Simulation summary

| compound | space group | method | result |
|---|---|---|---|
| TaAu | P4/nmm | MACE-MPA-0 (machine-learned potential) | volume 17.9 Å³ per atom |
| Sc$_{11}$Ti$_{13}$N$_{22}$ | C2/m | DFT (r2SCAN) | ρ 4.79 g cm⁻³; energy above the convex hull of competing phases 11 meV/atom; energy of cohesion 6.58 eV atom⁻¹; D(E$_F$) 0.24 per eV per atom |
| AgTeSe$_2$ | Pmn2$_1$ | r2SCAN+rVV10 | color coordinate L* 62; redness (a*) 2; color parameter b* 0.00; C*$_{ab}$ 2 |
| Hf$_2$Ti$_2$P$_5$ | C2/m | PET-MAD-S 1.6 (machine-learned potential) | volume 17.9 Å³ per atom |